DFT results

* MgZnSnSe4 [I-4]: r2SCAN+rVV10 dNN(Zn–Se) 2.46 Å, dNN(Sn–Se) 2.54 Å, dNN(Mg–Se) 2.58 Å
* Sr2NiPd4Sn3 [P-4m2]: DFT-r2SCAN occupation n_5p per Sn atom 3.0, normalized first moment of the occupied Sn 5p projected density of states about EF -2.76 eV
* K2CdCr2O8·2H2O [P-1]: DFT-r2SCAN electron effective mass m* 4.80 mₑ
* Hg3ZrS2Cl6 [P-3m1]: DFT-HSE06 calculated minimum direct energy gap 4.13 eV, calculated electronic band gap Eg with SOC included 3.90 eV, calculated lowest direct bandgap including spin-orbit interaction 4.10 eV
* Ruddlesden–Popper Ba3Sn2O7, temp. 600 K: DFT-r2SCAN third-order anharmonic force in classically sampled thermal configurations as a percent of the harmonic force 22, percentage contribution of four-phonon processes to the scattering of heat-carrying phonons 15, off-diagonal contribution to lattice thermal conductivity in percent 15
* monoclinic LaTaO4 [P21/c], electrons: r2SCAN + spin-orbit coupling thermopower at 300 K for a doping level of 1e+18 cm⁻³ -634 μV/K, thermopower at 300 K for a doping level of 1e+19 cm⁻³ -437 μV/K, thermopower at 300 K for a doping level of 1e+20 cm⁻³ -252 μV/K, thermopower at 300 K for a doping level of 1e+21 cm⁻³ -90 μV/K
* Tl2AgCdBr5 [Cmc21]: r2SCAN+rVV10 V/N 30 Å³ per atom
* AgCuS [Pnma], Co on Cu's site: r2SCAN with HSE06 band edges E(0/+) - E_VBM 0.42 eV, donor ionization energy (0/+) 0.80 eV
* ruarsite (RuAsS) [P21/c], electrons: r2SCAN + spin-orbit coupling (remark: The undoped crystal's own electrons and holes change the coefficient by 10 μV/K or more up to 10¹⁹ per cm³ at 900 K, and the second set's often at heavier doping and lower temperature too. Those values hang on the gap, and on giving electrons and holes the same relaxation time. r2SCAN usually makes a gap too narrow. HSE06 gives these bands a gap of 1.51 eV) thermopower at 300 K for a doping level of 1e+18 cm⁻³ -569 μV/K, thermopower at 300 K for a doping level of 1e+19 cm⁻³ -372 μV/K, thermopower at 300 K for a doping level of 1e+20 cm⁻³ -187 μV/K, thermopower at 300 K for a doping level of 1e+21 cm⁻³ -83 μV/K
* Zn18GaZr20N40 [P1]: DFT-r2SCAN volumetric mass density 6.14 g/cm^3, cohesive energy Ec 5.34 eV/atom, DOS at EF 0.142 per eV per atom
* Hf2Ge0.5Si0.5 [I4/mcm], random solid solution: DFT-r2SCAN mixing enthalpy ΔH_mix 0.8 meV per atom, mixing enthalpy interaction parameter 0.010 eV per shared site, volumetric mass density 11.95 g/cm^3, excess volume relative to Vegard's law 0.0 %
* Cs2SnSe3 [Cmcm]: DFT-HSE06 volumetric mass density 4.413 g/cm^3, nearest-neighbor distance averaged over all atoms 2.951 Å, unit cell dimension a 13.43 Å, b lattice parameter 9.573 Å, cell parameter along the c axis 7.275 Å, average distance from the Sn site to its 5 nearest neighbors 2.634 Å
* CuSiP2 [I-42d]: DFT-PBEsol V/N 18 Å³ per atom
* platinum dioxide (010) (Pnnm) on a gadolinium aluminate (001) (Pnma) substrate: r2SCAN+rVV10 with HSE06 band edges (remark: 4f levels left out) barrier height for holes going from the film to the substrate 1.70 eV, barrier height for electrons going from the substrate to the film -3.03 eV
* Ca2PbZrO6 [R3]: DFT-r2SCAN electron mass m* in the basal (ab) plane 0.79 mₑ, electron effective mass along the c axis 0.71 mₑ
* Mg3Nb2Se8 [C2/m]: SevenNet-l3i5 (machine-learned potential) G_VRH 14.94 GPa, Young's modulus (Voigt–Reuss–Hill average) 40.02 GPa, VRH Poisson's ratio 0.340, polycrystalline longitudinal sound velocity 3.764 km s⁻¹, transverse elastic wave velocity in the polycrystal 1.855 km s⁻¹, elastic Debye temperature θD 208.8 K